Calculated properties

* Hf2SnGeO8 [I-4m2], [110], [001] shear strain component = +0.75%: PET-OMAD-S+D3(BJ) (machine-learned potential) E_strained − E_unstrained 0.138 meV per atom, shearing stress 0.508 GPa
* SrCaAu2Ga2 [P-3m1], uniaxial [1-100] strain of +1.5%, laterally clamped: SevenNet-0 (machine-learned potential) E_strained − E_unstrained 1.443 meV per atom, σ_uniaxial (tensile > 0) 1.262 GPa
* CaAu2AgZn2 [P-3m1], (0001) in-plane biaxial strain of -3%: MACE-MPA-0 (machine-learned potential) E_strained − E_unstrained 14.92 meV per atom, mean in-plane stress σ_∥ (positive = tensile) -4.008 GPa
* Mg2ZnO3 [I4/mmm], uniaxially strained by +1.6% along [001]: DFT-PBEsol E_strained − E_unstrained 1.376 meV per atom, σ_uniaxial (tensile > 0) 3.183 GPa
* Hf2Sn [I4/mmm], (001) in-plane biaxial strain of +3%: MACE-MPA-0 (machine-learned potential) E_strained − E_unstrained 18.21 meV per atom, mean in-plane stress σ_∥ (positive = tensile) 4.351 GPa
* 10H-SiC [P3m1], (10-10) in-plane biaxial strain of -0.5%: MEAM (force field) E_strained − E_unstrained 0.791 meV per atom, mean in-plane stress σ_∥ (positive = tensile) -2.460 GPa
* wurtzite CdSe [P6_3mc], (10-10) in-plane biaxial strain of +1%: DFT (LDA) E_strained − E_unstrained 1.294 meV per atom, mean in-plane stress σ_∥ (positive = tensile) 0.754 GPa
* CsSbTe2 [R3m], [0001], [11-20] shear strain component = +1.2%: DFT (LDA) E_strained − E_unstrained 0.360 meV per atom, shearing stress 0.257 GPa
* NaCaLaF6 [P3], (0001) in-plane biaxial strain of -2%: r2SCAN+SOC E_strained − E_unstrained 4.334 meV per atom, mean in-plane stress σ_∥ (positive = tensile) -2.660 GPa
* Ba2Te2SeS [P1], (001) in-plane biaxial strain of +1.2%: PET-OMat-S (machine-learned potential) E_strained − E_unstrained 1.335 meV per atom, mean in-plane stress σ_∥ (positive = tensile) 0.487 GPa
* TiAl7 [Fm-3m], +1% biaxial strain in the (001) plane: PET-OMat-S (machine-learned potential) E_strained − E_unstrained 1.521 meV per atom, mean in-plane stress σ_∥ (positive = tensile) 1.455 GPa
* 2H-CuAlO2 [P6_3/mmc], (10-10) in-plane biaxial strain of +0.5%: DFT-PBEsol E_strained − E_unstrained 0.549 meV per atom, mean in-plane stress σ_∥ (positive = tensile) 2.368 GPa
* MgZnTe2 [P-4m2], -2.25% biaxial strain in the (001) plane, other dimensions held: DFT-r2SCAN E_strained − E_unstrained 9.553 meV per atom, mean in-plane stress σ_∥ (positive = tensile) -2.299 GPa
* Ag6GeSO8 [I41/amd], +1.5% shear strain between [100] and [001]: DFT-PBEsol E_strained − E_unstrained 0.274 meV per atom, shearing stress 0.434 GPa
* FrInO2 [I-42d], uniaxially strained by +1% along [100]: DFT-r2SCAN E_strained − E_unstrained 0.430 meV per atom, σ_uniaxial (tensile > 0) 0.641 GPa
* SnGe3Si6 [I-4m2], uniaxially strained by -2% along [110]: DFT (LDA) E_strained − E_unstrained 2.967 meV per atom, σ_uniaxial (tensile > 0) -2.188 GPa
* Zr5TaGe4 [P4/m], (001) in-plane biaxial strain of -2%: GAM E_strained − E_unstrained 14.37 meV per atom, mean in-plane stress σ_∥ (positive = tensile) -5.814 GPa
* cubic AlAs, +2% biaxial (111) strain at constant perpendicular cell length: PBEsol+D4 E_strained − E_unstrained 9.922 meV per atom, mean in-plane stress σ_∥ (positive = tensile) 3.394 GPa
* FeCo3Al2 [P4/mmm], +1% uniaxial strain along [001]: WC E_strained − E_unstrained 0.624 meV per atom, σ_uniaxial (tensile > 0) 1.792 GPa
* Ag5SbS4 [C2/m], uniaxially strained by +1% along [100]: SOGGA E_strained − E_unstrained 0.425 meV per atom, σ_uniaxial (tensile > 0) 0.740 GPa
* TaMo4 [I4/m], +2.4% biaxial strain in the (001) plane: CHGNet 0.3.0 (machine-learned potential) E_strained − E_unstrained 12.11 meV per atom, mean in-plane stress σ_∥ (positive = tensile) 4.243 GPa
* Cs2CdS2 [Ibam], +1.6% biaxial (010) strain at constant perpendicular cell length: DFT (LDA) E_strained − E_unstrained 3.061 meV per atom, mean in-plane stress σ_∥ (positive = tensile) 0.904 GPa
* In3Al2Sb2As3 [Imm2], +3% biaxial (010) strain at constant perpendicular cell length: DFT-r2SCAN E_strained − E_unstrained 20.41 meV per atom, mean in-plane stress σ_∥ (positive = tensile) 3.588 GPa
* InSiTe3 [P-31m], (0001) in-plane biaxial strain of +1.6%: rVV10 E_strained − E_unstrained 4.126 meV per atom, mean in-plane stress σ_∥ (positive = tensile) 1.251 GPa